TiGe (P6$_{3}$/mmc)
functional: PET-OMAD-S (machine-learned potential)
cell volume V: 69.52 Å³
number of formula units Z: 2
volume per atom: 17.38 Å³

Ba$_{6}$In$_{2}$Ga (P4$_{2}$/mnm)
functional: r²SCAN
cell volume V (18 atoms): 798.3 Å³
volume per atom: 44.35 Å³

Zr$_{3}$TiS$_{8}$ (P$\bar{4}$3m)
functional: MACE-MPA-0 (machine-learned potential)
cell volume V: 245.2 Å³
number of formula units Z: 1

FeGa3 (P42/mnm)
functional: r²SCAN
cell volume V: 247.2 Å³
number of formula units Z: 4

Bi$_{2}$P$_{2}$Te$_{4}$I$_{3}$Br (Cm)
functional: HSE06+D3(BJ)
cell volume V: 758.6 Å³
number of formula units Z: 2

Mg$_{13}$BeSn$_{13}$SiP$_{28}$ (C2)
functional: r2SCANh
cell volume V (112 atoms): 2705 Å³
volume per atom: 24.15 Å³

lonsdaleite (C) (P6$_{3}$/mmc)
functional: r²SCAN
cell volume V: 22.68 Å³
number of atoms in the cell: 4

Mg$_{2}$Ni$_{6}$B (Fm$\bar{3}$m)
functional: r²SCAN
cell volume V: 402.5 Å³
number of atoms in the cell: 36

CdGe$_{2}$SnO$_{5}$ (P3m1)
functional: rev-vdW-DF2
cell volume V (Z = 1): 133.2 Å³

KAsSe2 (Cc)
functional: r²SCAN
cell volume V: 1024 Å³
number of atoms in the cell: 32

Al5P4As (Imm2)
functional: PBEsol+D3(BJ)
cell volume V: 409.7 Å³
number of atoms in the cell: 20

LaInO$_{3}$ (Imma)
functional: SevenNet-l3i5 (machine-learned potential)
cell volume V (20 atoms): 291.7 Å³